Pm-3m NiAl(110) on Pmn21 Te2SO7(110) | r²SCAN+rVV10 (remark: this method failed a lab check: work of separation) | work of separation W<sub>sep</sub> 1.22 J/m^2
CuInTe<sub>2</sub>(110) [I-42d] grown on SrO<sub>2</sub>(001) [I4/mmm] | r²SCAN+rVV10 | work of separation W<sub>sep</sub> 0.274 J/m^2 | minimum atom–atom distance between film and substrate 2.21 Å | interface dipole potential step ΔV 0.998 eV
Cu<sub>3</sub>Sn(021) [Pmmn] grown on Sb<sub>2</sub>Te<sub>3</sub>(0001) [R-3m] | r²SCAN+rVV10 (remark: this method failed a lab check: work of separation) | work of separation W<sub>sep</sub> 0.59 J/m^2
Bi<sub>2</sub>Se<sub>3</sub>(0001) [R-3m] grown on MgO(100) [Fm-3m] | r²SCAN+rVV10 | work of separation W<sub>sep</sub> 0.33 J/m^2 | minimum atom–atom distance between film and substrate 3.19 Å | interface dipole potential step ΔV 0.31 eV
Ni(001) on top of ZrO<sub>2</sub>(210) (polar orthorhombic hafnia type) | r²SCAN+rVV10 (remark: this method failed a lab check: a work of adhesion's change between two substrates) | work of separation W<sub>sep</sub> 1.73 J/m^2 | adhesion energy W<sub>ad</sub> (capped at twice the metal's surface energy) 1.73 J/m^2 | contact angle 114 ° [experimental value: Ni on ZrO2: work of adhesion = 0.9 J/m² (liquid metal)]
MoO<sub>3</sub>(100) [Pnma] grown on BaTiO<sub>3</sub>(110) [P4mm] | r²SCAN+rVV10 | work of separation W<sub>sep</sub> 0.33 J/m^2 | minimum atom–atom distance between film and substrate 2.80 Å | interface dipole potential step ΔV 0.32 eV
I-42d CuAlTe2(001) on F-43m CuI(100), fit 2 | r²SCAN+rVV10 | ideal work of separation 1.21 J/m^2 | d<sub>min</sub> across the interface 2.51 Å | interfacial dipole shift -0.15 eV
CaPtF<sub>6</sub>(01-12) [R-3] grown on ZnO(11-20) [P6<sub>3</sub>mc] | r²SCAN+rVV10 | work of separation W<sub>sep</sub> 0.917 J/m^2 | minimum atom–atom distance between film and substrate 2.13 Å | interface dipole potential step ΔV 0.523 eV
Pd<sub>2</sub>Si(10-10) [P-62m] grown on SrZn<sub>2</sub>As<sub>2</sub>(0001) [P-3m1] | r²SCAN+rVV10 (remark: this method failed a lab check: work of separation) | work of separation W<sub>sep</sub> 1.56 J/m^2
AgInS<sub>2</sub>(103) [I-42d] grown on MgS(100) [Fm-3m] | r²SCAN+rVV10 | work of separation W<sub>sep</sub> 0.49 J/m^2 | minimum atom–atom distance between film and substrate 2.43 Å | interface dipole potential step ΔV 1.61 eV
SrWO<sub>4</sub>(001) [I4<sub>1</sub>/a] grown on Si<sub>3</sub>N<sub>4</sub>(10-10) [P31c] | r²SCAN+rVV10 | work of separation W<sub>sep</sub> 1.42 J/m^2 | minimum atom–atom distance between film and substrate 1.66 Å | interface dipole potential step ΔV -1.27 eV
Zr(0001) on top of Sr-terminated orthorhombic perovskite-type SrHfO<sub>3</sub>(101) | r²SCAN+rVV10 (remark: this method failed a lab check: a work of adhesion's change between two substrates) | work of separation W<sub>sep</sub> 1.69 J/m^2 | adhesion energy W<sub>ad</sub> (capped at twice the metal's surface energy) 1.69 J/m^2 | contact angle 98 °